Mg2PtGa3 (P63/mmc) was studied in r2SCAN meta-GGA, where its mean Bader charge (Mg) equals 1.61 e, its mean Bader charge (Pt) equals -2.06 e and its mean Bader charge (Ga) equals -0.39 e.
The point defect Li(i) in 21R-SiC (growth conditions giving the lowest defect formation energy) was studied in r2SCAN with HSE06 band edges, where its formation energy with Fermi level at valence band top (charge +1) equals -0.12 eV and its formation energy with Fermi level at valence band top (charge 0) equals 2.54 eV.
Within r2SCAN meta-GGA, Li3AuGa2 (I41/amd) is found to have an absorption of a small sphere in water (400 to 700 nm) of 36 μm²/μm³ and an absorption of a small sphere in water (700 to 1350 nm) of 2.9 μm²/μm³.
fluorite CaF2 (uniaxial strain ε = -1% along [111]) was studied in HSE06 hybrid DFT, where its lattice constant a equals 5.462 Å, its density equals 3.183 g/cm³, its mean distance to the nearest neighbour equals 2.349 Å, its shortest distance from Ca to its first shell of neighbours equals 2.349 Å, its longest distance from Ca to its first shell of neighbours equals 2.370 Å and its mean transverse strain equals 0.329 %. Experimentally, unstrained CaF2 (cubic, Fm-3m) has a = 5.46 Å. Experimentally, unstrained CaF2 (fluorite, Fm-3m) has a density of 3.2 g/cm³ (colorless).
La2Rh3Ir3B4 (P2/m) was studied in r2SCAN meta-GGA, where its states at the Fermi level equals 0.41 per eV per atom.
GeP (R3m) was studied in HSE06 hybrid DFT, where its complexity factor of the holes in HSE06 equals 2.6, its hole mass in HSE06, in the lightest direction equals 0.13 mₑ, its hole mass in HSE06, in the heaviest direction equals 1.35 mₑ, its least vertical distance from the holes' band to the next, near its edge, in HSE06 equals 1.24 eV, its assured complexity factor of the holes in HSE06 equals 2.6 and its assured density-of-states mass of the holes in HSE06 equals 0.62 mₑ.
Within r2SCAN meta-GGA, CaPtH6 (R-3m) is found to have an energy above hull of 18 meV/atom, a cohesive energy of 3.18 eV/atom, a density of 5.38 g/cm³ and a formation energy with spin-orbit coupling of -0.462 eV/atom.
Within Boltzmann equation in r2SCAN+U, fresnoite-type Tl2V3O8 is found to have a mean width of the phonons, as a share of their frequency, at 300 K by the Boltzmann equation in r2SCAN+U of 17.13 %.
Within HSE06 hybrid DFT, Cs2CaCdBi2 (P-4m2) is found to have a calculated smallest direct gap of 0.796 eV.
1T-TiTe2 was studied in vdW-DF-cx, where its exfoliation energy equals 29.4 meV/Å².
CsBiCdBr6 (P312) was studied in HSE06 hybrid DFT, where its calculated band gap equals 4.40 eV.
Within r2SCAN+rVV10 shifted to the HSE06 gap, TlCuPuSe3 (Cmcm) is found to have a refractive index at 589 nm (along a) of 2.88, a refractive index at 589 nm (along b) of 2.71 and a refractive index at 589 nm (along c) of 2.28.